r2SCAN+U predicts that tetragonal Ba2Cu3ScO6 (barium copper scandium oxide) [P4/mmm] has a mean Bader basin volume V_Bader of Ba of 23.4 Å3, a mean Bader basin volume V_Bader of Cu of 13.5 Å3, a mean Bader basin volume V_Bader of Sc of 8.7 Å3 and a mean Bader basin volume V_Bader of O of 12.4 Å3.
r2SCAN+rVV10 gives monoclinic RbBiMnTe3 (rubidium bismuth manganese telluride) [P21/m] a mean Bader basin volume V_Bader of Rb of 29.5 Å3, a mean Bader basin volume V_Bader of Bi of 26.5 Å3, a mean Bader basin volume V_Bader of Mn of 16.1 Å3 and a mean Bader basin volume V_Bader of Te of 47.3 Å3.
r2SCAN meta-GGA predicts that NiAu8Zn2 [C2/m] has a mean Bader basin volume V_Bader of Ni of 11.7 Å3, a mean Bader basin volume V_Bader of Au of 18.1 Å3 and a mean Bader basin volume V_Bader of Zn of 11.2 Å3.
r2SCAN meta-GGA gives fluorite-type strontium difluoride a mean Bader basin volume V_Bader of Sr of 16.4 Å3 and a mean Bader basin volume V_Bader of F of 15.8 Å3.
r2SCAN+rVV10 gives orthorhombic DyNpPo4 [Imm2] a mean Bader basin volume V_Bader of Dy of 18.6 Å3, a mean Bader basin volume V_Bader of Np of 23.6 Å3 and a mean Bader basin volume V_Bader of Po of 39.5 Å3.
r2SCAN+U gives monoclinic Ba2LaCrO6 (barium lanthanum chromium oxide) [C2/m] a mean Bader basin volume V_Bader of Ba of 23.1 Å3, a mean Bader basin volume V_Bader of La of 17.1 Å3, a mean Bader basin volume V_Bader of Cr of 6.2 Å3 and a mean Bader basin volume V_Bader of O of 13.4 Å3.
r2SCAN meta-GGA gives tetragonal Ti2Ni5Cu intermetallic [I4/mmm] a mean Bader basin volume V_Bader of Ti of 9.0 Å3, a mean Bader basin volume V_Bader of Ni of 12.6 Å3 and a mean Bader basin volume V_Bader of Cu of 12.1 Å3.
r2SCAN+rVV10 gives triclinic C14H15ClN2O [P-1] a mean Bader basin volume V_Bader of C of 9.9 Å3, a mean Bader basin volume V_Bader of H of 5.3 Å3, a mean Bader basin volume V_Bader of O of 17.0 Å3, a mean Bader basin volume V_Bader of N of 14.7 Å3 and a mean Bader basin volume V_Bader of Cl of 35.1 Å3.
r2SCAN meta-GGA predicts that hexagonal Na2TaVSe4 (sodium tantalum vanadium selenide) [P-6m2] has a mean Bader basin volume V_Bader of Na of 9.1 Å3, a mean Bader basin volume V_Bader of Ta of 15.2 Å3, a mean Bader basin volume V_Bader of V of 11.1 Å3 and a mean Bader basin volume V_Bader of Se of 29.2 Å3.
r2SCAN+U predicts that monoclinic CuFeIrO6 (copper iron iridium oxide) [C2/c] has a mean Bader basin volume V_Bader of Cu of 9.1 Å3, a mean Bader basin volume V_Bader of Fe of 6.9 Å3, a mean Bader basin volume V_Bader of Ir of 10.6 Å3 and a mean Bader basin volume V_Bader of O of 11.3 Å3.
r2SCAN meta-GGA gives rhombohedral LaMg3Ag4 intermetallic [R-3m] a mean Bader basin volume V_Bader of La of 24.8 Å3, a mean Bader basin volume V_Bader of Mg of 7.3 Å3 and a mean Bader basin volume V_Bader of Ag of 31.2 Å3.
r2SCAN meta-GGA gives berlinite-type boron orthophosphate a mean Bader basin volume V_Bader of B of 1.1 Å3, a mean Bader basin volume V_Bader of P of 2.6 Å3 and a mean Bader basin volume V_Bader of O of 13.5 Å3.
r2SCAN meta-GGA predicts that YbZn2As2 [P-3m1] has a mean Bader basin volume V_Bader of Yb of 16.6 Å3, a mean Bader basin volume V_Bader of Zn of 14.9 Å3 and a mean Bader basin volume V_Bader of As of 27.8 Å3.
r2SCAN meta-GGA gives orthorhombic Zn5Al intermetallic [Cmmm] a mean Bader basin volume V_Bader of Zn of 15.1 Å3 and a mean Bader basin volume V_Bader of Al of 12.6 Å3.
r2SCAN meta-GGA predicts that tetragonal LiAcOTe [P4/nmm] has a mean Bader basin volume V_Bader of Li of 3.9 Å3, a mean Bader basin volume V_Bader of Ac of 24.0 Å3, a mean Bader basin volume V_Bader of O of 14.9 Å3 and a mean Bader basin volume V_Bader of Te of 50.4 Å3.
r2SCAN meta-GGA predicts that rhombohedral Sr2CuAu6Si (strontium copper gold silicide) [R-3m] has a mean Bader basin volume V_Bader of Sr of 20.4 Å3, a mean Bader basin volume V_Bader of Cu of 12.9 Å3, a mean Bader basin volume V_Bader of Au of 26.7 Å3 and a mean Bader basin volume V_Bader of Si of 9.9 Å3.